DFT results

| Compound | Symmetry | System | Theory | Result |
|---|---|---|---|---|
| tetragonal lithium calcium germanate (Li₂CaGeO₄) | No. 121 | (100) face, top layer 2 O, then Li₂CaGe | r²SCAN | energy of filled surface states above the top of the valence band 0.70 eV; energy separation of unfilled surface states below the conduction-band bottom 0.18 eV; tensile surface stress τ averaged over in-plane directions 0.4 N/m |
| monoclinic barium diselenide (BaSe₂) | No. 15 | (111) face, top layer Se, then Ba, Se and Se | r2SCAN+rVV10 | energy of filled surface states above the top of the valence band 0.23 eV; energy separation of unfilled surface states below the conduction-band bottom 0.10 eV; tensile surface stress τ averaged over in-plane directions 0.6 N/m |
| trigonal Sr₃MnSi₂O₈ | No. 164 | (011̄1) face, top layer a half-occupied layer of Sr, then O | r2SCAN+U | energy of filled surface states above the top of the valence band 0.14 eV; tensile surface stress τ averaged over in-plane directions 0.2 N/m |
| α-zinc silicate | - | (213̄1) face, top layer Zn, then Zn and 3 O | r²SCAN | energy of filled surface states above the top of the valence band 1.00 eV; tensile surface stress τ averaged over in-plane directions 0.1 N/m |